Pd4CuAg (C2/m); PBEsol; volume of the unit cell (Z = 2): 173.6 Å³; volume per atom: 14.47 Å³
W5Mo (P-3m1); LDA; volume of the unit cell (6 atoms): 92.13 Å³
cubic SrSnO3; r2SCANh; volume of the unit cell (Z = 1): 66.30 Å³
Ca2Cu2In (Cmmm); r2SCAN; cell volume: 225.3 Å³; number of formula units Z: 2
wurtzite AlN (P6_3mc); WC; cell volume V: 42.20 Å³; number of formula units Z: 2; volume per atom: 10.55 Å³
Ti4Ru (I4/m); SOGGA; conventional cell volume (Z = 2): 154.4 Å³
Sr2N (R-3m); r2SCAN+D3(BJ); unit cell volume (hexagonal axes, 9 atoms): 262.1 Å³
Sr2SnO4 (Cmce); r2SCAN; unit cell volume: 416.1 Å³; number of atoms in the cell: 28
GeH (P-3m1); r2SCAN+rVV10; cell volume V (Z = 2): 68.56 Å³
half-Heusler ScPtSb (F-43m); PET-OMAD-S (machine-learned potential); unit cell volume: 251.4 Å³; number of atoms in the cell: 12
CsRhTe2 (R-3m); PET-OMat-S (machine-learned potential); unit cell volume (hexagonal axes): 379.1 Å³; number of atoms in the cell: 12
cubic Tl2O3; PBEsol; volume of the conventional unit cell: 1194 Å³; number of atoms in the cell: 80
PdNi3 (R-3m); EAM (force field); conventional cell volume (hexagonal axes): 145.2 Å³; number of atoms in the cell: 12
BiI3 (Cmcm); r2SCAN+D4; unit cell volume: 663.5 Å³; number of atoms in the cell: 16
WMn2 (Fd-3m); vdW-DF3-opt1; volume of the unit cell (Z = 8): 289.8 Å³
BaMgAg2V2O8 (P-3); HSE12s; volume of the conventional unit cell (Z = 1): 189.2 Å³
BiRhBr6 (C2); HSE06+D3; volume of the unit cell: 517.8 Å³; number of formula units Z: 2
ordered In0.5Al0.5N (Pmn2_1); rSCAN; volume of the unit cell: 101.6 Å³; number of atoms in the cell: 8
Tl3CoMnO8 (P2_1/m); PBE+U; volume of the conventional unit cell (26 atoms): 435.5 Å³
Hf2TaVCr8 (P-4m2); AM05; volume of the conventional unit cell: 161.2 Å³; number of formula units Z: 1
Cu3BiS4 (I-42m); WC; cell volume V (Z = 2): 322.0 Å³; volume per atom: 20.12 Å³
AuSnSb (P3m1); PBEsol; conventional cell volume (Z = 1): 73.13 Å³; volume per atom: 24.38 Å³
WRu3Si2 (P4/mmm); optB86b-vdW; unit cell volume: 79.32 Å³; number of atoms in the cell: 6
Mg2Cd2ZnTe5 (I-4m2); PET-MAD-S 1.6 (machine-learned potential); conventional cell volume: 663.6 Å³; number of atoms in the cell: 20
NaGaSe2 (I-42d); SCAN; volume of the unit cell (Z = 4): 421.0 Å³
CaTi2NbIn2 (P4/mmm); r2SCAN; volume of the unit cell (6 atoms): 127.9 Å³
Na3Fe5O9 (C2/c); HSE06; volume of the conventional unit cell: 858.8 Å³; number of atoms in the cell: 68
Li2PdC2 (P-3m1); r2SCAN; unit-cell volume: 65.60 Å³; number of formula units Z: 1
FrK3I4 (Cmmm); r2SCAN+D3(BJ)-ATM; unit-cell volume: 767.4 Å³; number of atoms in the cell: 16; volume per atom: 47.96 Å³
Rh2Cu2Zn3 (R-3m); MACE-MPA-0 (machine-learned potential); unit-cell volume (hexagonal axes): 283.5 Å³; number of atoms in the cell: 21
SiO2 (C2/c); BKS (force field) (remark: doubtful: it relaxed to a cell whose proportions differ from the given one's by over 8%); volume of the unit cell (24 atoms): 317.2 Å³
Nb3CrC4 (Pm-3m); PBEsol; unit cell volume: 84.31 Å³; number of formula units Z: 1